DFT-r2SCAN gives Ba2HfO4 (No. 139) a quadrupole coupling size (Hf) of 303 MHz and a highest NQR line (Hf) of 65.0 MHz.
r²SCAN+rVV10 gives K2TiS3 (No. 15) a quadrupole coupling size (Ti) of 7.24 MHz and a highest NQR line (Ti) of 1.55 MHz.
DFT-r2SCAN gives Ca2ScPt3Si4 (No. 115) a quadrupole coupling size (Sc) of 6.12 MHz and a highest NQR line (Sc) of 1.31 MHz.
r²SCAN+U predicts that SrCo2SbF8 (No. 2) has a quadrupole coupling size (Co) of 38.4 MHz, a highest NQR line (Co) of 7.53 MHz, a field gradient Vzz (Sb) of 4.53 ×10²¹ V/m², a field gradient's asymmetry (Sb) of 0.92, a quadrupole coupling size (Sb) of 59.5 MHz and a highest NQR line (Sb) of 15.9 MHz.
r²SCAN+rVV10 predicts that RbLi2Br3 (No. 71) has a quadrupole coupling size (Li) of 0.027 MHz and a highest NQR line (Li) of 0.014 MHz.
r²SCAN+rVV10 gives Bi2CuMnSe5 (Cmc21) a quadrupole coupling size (Mn) of 7.52 MHz and a highest NQR line (Mn) of 2.25 MHz.
DFT-r2SCAN gives RuO2 (P42/mnm) a quadrupole coupling size (O) of 2.81 MHz and a highest NQR line (O) of 0.821 MHz.
DFT-r2SCAN gives ScHfTi (Cmcm) a quadrupole coupling size (Hf) of 807 MHz, a highest NQR line (Hf) of 158 MHz, a field gradient Vzz (Ti) of 0.99 ×10²¹ V/m², a field gradient's asymmetry (Ti) of 0.41, a quadrupole coupling size (Ti) of 5.94 MHz and a highest NQR line (Ti) of 1.25 MHz.
DFT-r2SCAN gives NaLiThS3 (No. 11) a quadrupole coupling size (Li) of 0.070 MHz, a highest NQR line (Li) of 0.035 MHz, a field gradient Vzz (Th) of 13.2 ×10²¹ V/m², a field gradient's asymmetry (Th) of 0.60, a quadrupole coupling size (Th) of 990 MHz and a highest NQR line (Th) of 280 MHz.
DFT-r2SCAN gives RuCuSn4 (No. 140) a quadrupole coupling size (Cu) of 28.4 MHz, a highest NQR line (Cu) of 14.2 MHz, a field gradient Vzz (Sn) of 9.78 ×10²¹ V/m² and a field gradient's asymmetry (Sn) of 0.90.
DFT-r2SCAN predicts that Ba2Au3InSn4 (No. 115) has a quadrupole coupling size (In) of 191 MHz and a highest NQR line (In) of 31.9 MHz.
DFT-r2SCAN gives h-ZrRuP a quadrupole coupling size (Ru) of 41.4 MHz and a highest NQR line (Ru) of 11.7 MHz.
r²SCAN+U+rVV10 predicts that Mn(NH3)2I2 (C2/m) has a quadrupole coupling size (N) of 2.76 MHz, a highest NQR line (N) of 2.09 MHz, a field gradient Vzz (I) of -14.1 ×10²¹ V/m², a field gradient's asymmetry (I) of 0.18, a quadrupole coupling size (I) of 235 MHz and a highest NQR line (I) of 70.0 MHz.
DFT-r2SCAN predicts that Sr2Ca6Mg (No. 12) has a quadrupole coupling size (Mg) of 2.21 MHz and a highest NQR line (Mg) of 0.611 MHz.
r²SCAN+rVV10 predicts that C8H8OS (P21/c) has a quadrupole coupling size (S) of 31.1 MHz and a highest NQR line (S) of 17.9 MHz.
r²SCAN+rVV10 gives ZnRu(NH3)4(NO)(OH)Cl4 (Cmc21) a quadrupole coupling size (Ru) of 75.1 MHz and a highest NQR line (Ru) of 22.5 MHz.
DFT-r2SCAN gives Ag6InGa2 (No. 2) a quadrupole coupling size (Ga) of 19.1 MHz and a highest NQR line (Ga) of 10.6 MHz.
DFT-r2SCAN gives Cs3BiF8 (P63mc) a quadrupole coupling size (Bi) of 53.2 MHz and a highest NQR line (Bi) of 8.86 MHz.
DFT-r2SCAN gives Ba2Cu2GaF12 (No. 2) a quadrupole coupling size (Cu) of 40.2 MHz, a highest NQR line (Cu) of 20.2 MHz, a field gradient Vzz (Ga) of -5.44 ×10²¹ V/m², a field gradient's asymmetry (Ga) of 0.15, a quadrupole coupling size (Ga) of 22.5 MHz and a highest NQR line (Ga) of 11.3 MHz.
r²SCAN+rVV10 gives Na3Bi2ScTe6 (C2/m) a quadrupole coupling size (Sc) of 0.476 MHz and a highest NQR line (Sc) of 0.097 MHz.
DFT-r2SCAN gives Pd14CuBi (No. 38) a quadrupole coupling size (Bi) of 97.6 MHz and a highest NQR line (Bi) of 16.0 MHz.
DFT-r2SCAN gives HfZrCo4B4 (No. 123) a quadrupole coupling size (Zr) of 30.1 MHz, a highest NQR line (Zr) of 9.03 MHz, a field gradient Vzz (Co) of 0.93 ×10²¹ V/m², a field gradient's asymmetry (Co) of 0.07, a quadrupole coupling size (Co) of 9.46 MHz and a highest NQR line (Co) of 2.03 MHz.
r²SCAN+rVV10 gives KH2SeI (No. 51) a quadrupole coupling size (H) of 0.107 MHz, a highest NQR line (H) of 0.084 MHz, a field gradient Vzz (Se) of -46.2 ×10²¹ V/m², a field gradient's asymmetry (Se) of 0.55, a field gradient Vzz (I) of -1.90 ×10²¹ V/m² and a field gradient's asymmetry (I) of 0.64.
DFT-r2SCAN predicts that Ca2NbN3 (No. 36) has a quadrupole coupling size (Nb) of 92.6 MHz and a highest NQR line (Nb) of 15.4 MHz.